DFT results

HSE06 + SOC run on Ga2SbP (I-42d), holes finished: maximum power factor per unit relaxation time (PF/τ) for Seebeck magnitudes ≥ 100 μV/K at room temperature = 6.0 ×10¹⁰ W/(m K² s), maximum power factor per unit relaxation time (PF/τ) for Seebeck magnitudes ≥ 100 μV/K at 600 K = 23 ×10¹⁰ W/(m K² s)